Computed values

Q: What does DFT (PBE) give for K2CoAs2 [Cmcm, #63]?
A: The magnetic moment is 1.03 μB/formula unit.

Q: What does r2SCAN+rVV10 give for HfBCl [P-3m1, #164]?
A: The magnetic moment is 0.00 μB/formula unit.